Calculated properties

| compound | space group | method | atomic volume [Å3/atom] |
|---|---|---|---|
| GaAl3Sb3As | R3m, #160 | LAK | 28.9 |
| MgPd2Cu | Fm-3m, #225 | HISS+SOC | 14.4 |
| TaMoW2 | Fm-3m, #225 | r2SCAN | 16.3 |
| Ru8Cu | I4/mmm, #139 | PBEsol | 13.2 |